{"formula": "La2GeI2", "sg": "P-3m1", "xc": "HSE06+D3", "unit cell volume [Å³]": 178.4, "number of formula units Z": 1, "volume per atom [Å³]": 35.68}
{"formula": "brucite-type H2CoO2", "xc": "rev-vdW-DF2", "unit cell volume (5 atoms) [Å³]": 38.58}
{"formula": "K2Pt(CN)4", "sg": "Pccn", "xc": "DFT-r2SCAN", "cell volume [Å³]": 872.1, "number of formula units Z": 4}
{"formula": "Pb4Al6O12Te", "sg": "I-43m", "xc": "DFT-r2SCAN", "conventional cell volume (46 atoms) [Å³]": 834.2}
{"formula": "Sn2GeSi", "sg": "R3m", "xc": "PET-OMAD-S (machine-learned potential)", "conventional cell volume (hexagonal axes) [Å³]": 332.4, "number of formula units Z": 3, "volume per atom [Å³]": 27.70}
{"formula": "GaAl2B2As5", "sg": "Imm2", "xc": "DFT-r2SCAN", "volume of the conventional unit cell [Å³]": 378.6, "number of atoms in the cell": 20, "volume per atom [Å³]": 18.93}
{"formula": "VRh", "sg": "Cmmm", "xc": "DFT-r2SCAN", "cell volume (8 atoms) [Å³]": 107.0, "volume per atom [Å³]": 13.38}
{"formula": "MgZnPI", "sg": "P3m1", "xc": "DFT-PBEsol", "volume of the unit cell [Å³]": 111.2, "number of formula units Z": 1}
{"formula": "SrLa2Te3", "sg": "Immm", "xc": "r²SCAN+rVV10", "unit cell volume (Z = 2) [Å³]": 414.1}
{"formula": "Cs3Sr2CaCl9", "sg": "P-3m1", "xc": "r²SCAN+rVV10", "conventional cell volume (Z = 1) [Å³]": 508.6}
{"formula": "Zn2SnO4", "sg": "Pbam", "xc": "DFT-PBEsol", "volume of the conventional unit cell [Å³]": 163.1, "number of formula units Z": 2}
{"formula": "LiBGeO4", "sg": "I-4", "xc": "DFT-PBE", "unit cell volume [Å³]": 144.8, "number of formula units Z": 2, "volume per atom [Å³]": 10.34}